Computed values

Task: estimate the r²SCAN result for intermetallic ScRuZn2 [I4/mmm].
Answer: plasma frequency 5.14 eV, root-mean-square Fermi velocity 6.72 ×10⁵ m/s, product of resistivity and mean free path 12.8 ×10⁻¹⁶ Ω m², lowest plasma frequency ωp 4.35 eV, Drude plasma energy (maximum over directions) 5.49 eV and figure of merit ρλ along the optimal transport axis 11.8 ×10⁻¹⁶ Ω m²

Task: estimate the RPA+ on r²SCAN's orbitals result for migration of the Cu interstitial in bixbyite yttrium oxide (singly positive) (remark: The test that the top is a first-order saddle didn't settle; this method missed its lab check).
Answer: 3D migration barrier 0.70 eV